Simulation summary

With r²SCAN, we obtain for AgCu2SbS4 [I-42m] an optical absorption per unit volume of a small spherical particle in water between 400 and 700 nm of 8.4 μm²/μm³ and an optical absorption per unit volume of a small spherical particle in water between 700 and 1350 nm of 6.5 μm²/μm³. Calculations on Ni3Zn2As [#166] with r²SCAN yield a spectral extent of optical hyperbolicity of 0.00 eV and an average interband contribution to Im(ε) in the 800–2500 nm range of 35. With HSE06, we obtain for Cs4ScNp3S8 [#166] a calculated energy gap of 1.10 eV. With r²SCAN, we obtain for VRh3Pt12 [P4/mmm] a mean atomic volume of 14.9 Å3/atom. Calculations on the Nb3Te4(10-10)/B(01-12) interface with r2SCAN+rVV10 yield a minimum interfacial distance of 2.23 Å and an interface dipole Δ of -0.89 eV. Calculations on Yb5Ag3 [#140] with r²SCAN yield an optical absorption per unit volume of a small spherical particle in water between 400 and 700 nm of 27 μm²/μm³ and an optical absorption per unit volume of a small spherical particle in water between 700 and 1350 nm of 4.7 μm²/μm³. Calculations on Ti2SiN [#194] with r²SCAN yield an ωp of 4.93 eV, an RMS Fermi velocity of 6.01 ×10⁵ m/s, a product of electrical resistivity ρ and carrier mean free path λ of 13.0 ×10⁻¹⁶ Ω m², a smallest intraband plasma frequency of 2.71 eV, an ωp,max of 5.72 eV and a ρ0λ along the best axis of 9.75 ×10⁻¹⁶ Ω m². With HSE06, we obtain for Al3AsSb2 [#186] a calculated energy gap of 0.99 eV. With r2SCAN+U+rVV10, we obtain for KNaFe2I8 [C2/m] an energy above the ground-state hull of 85 meV per atom, a volumetric mass density of 3.89 g cm⁻³ and a formation energy with SOC of -0.654 eV atom⁻¹. Calculations on Y2CuB2 [Cmmm] with r²SCAN yield a main component Vzz of the EFG tensor at B of -1.23 ×10²¹ V/m², an asymmetry parameter η of the B EFG tensor of 0.07, a B quadrupolar coupling magnitude of 1.21 MHz and a highest nuclear quadrupole resonance frequency of boron of 0.604 MHz. Calculations on CaLaIn2 [Fm-3m] with r²SCAN yield an average Bader charge of Ca of 1.32 e, an average Bader charge of La of 1.22 e and an average Bader charge of In of -1.27 e. Calculations on BaPt5Sn2 [#71] with r²SCAN yield a Sn 5p orbital occupancy per atom of 2.7 and a DOS-weighted average of E − EF over occupied Sn 5p states of -4.05 eV. With PET-OMat-S (machine-learned potential), we obtain for Rh3Ni [#194] an elastic modulus C44 of 61.77 GPa, a VRH Poisson's ratio of 0.330, a longitudinal sound velocity vl (polycrystalline) of 5.460 km s⁻¹, a transverse wave speed cT in a polycrystalline solid of 2.750 km s⁻¹ and a Debye temperature (elastic) of 386.5 K. Calculations on Li3UV2S6 [#12] with r²SCAN yield an energy above the ground-state hull of 0.0 meV per atom, an E_coh of 4.67 eV atom⁻¹, a volumetric mass density of 4.35 g cm⁻³ and a formation energy with SOC of -1.567 eV atom⁻¹. Calculations on a Li-on-Sr antisite in Li2SrGeS4 [#121] with r2SCAN with HSE06 band edges yield a (+/0) donor level above the valence band of 0.27 eV, a (+/0) donor level below the conduction band of 2.97 eV, a (0/−) acceptor level above the valence band of 0.47 eV and a (0/−) acceptor level below the conduction band of 2.78 eV. With HSE06, we obtain for C4H12Cl4FeP [P63mc] a calculated smallest valence-to-conduction band separation at the same k-point of 3.89 eV. With r2SCAN with HSE06 band edges, we obtain for a LaPt5/Ge(111) Schottky contact (remark: this method failed its lab check) a Schottky barrier Φn of 0.66 eV and a Schottky barrier Φp of 0.00 eV. Calculations on KLiBeS2 [#119] with r²SCAN yield a conduction-band effective mass of 0.46 m_0. With r²SCAN, we obtain for CsNiO2 [#64] a mean atomic volume of 18.8 Å3/atom. With r²SCAN, we obtain for Li2BeH4 [P21/c] a root mean square displacement (RMSD) of H along the crystallographic a axis at 298 K of 0.188 Å, an rms displacement u_rms of H along [010] at T = 298 K of 0.175 Å and a 298 K rms displacement ⟨u_c²⟩^(1/2) of hydrogen atoms of 0.188 Å. With r²SCAN, we obtain for Ac3ScRh2O9 [P-3m1] a m*_DOS (electrons) of 5.0 m_0, an effective density of states for electrons at T = 300 K of 2.8e+20 per cm³, a ΔE to next CB of 0.00 eV, an effective hole mass of 3.3 m_0, a DOS effective mass m*_DOS (holes) of 11 m_0 and a VB effective density of states at 300 K of 9.3e+20 per cm³. With r2SCAN+rVV10, we obtain for C9H10N6O9Zn [P-1] a main component Vzz of the EFG tensor at Zn of 6.15 ×10²¹ V/m², an asymmetry parameter η of the Zn EFG tensor of 0.19, a Zn quadrupolar coupling magnitude of 18.1 MHz and a highest nuclear quadrupole resonance frequency of zinc of 5.40 MHz. Calculations on the CuGaTe2(103)/Te(10-10) interface with r2SCAN+rVV10 yield a work of separation of 0.34 J/m^2, a minimum interfacial distance of 2.50 Å and an interface dipole Δ of 0.26 eV. With r²SCAN, we obtain for SrZr4(AsO4)6(01-12) [#148] (outermost layer As, subsurface O) an E_surf of 1.15 J/m^2.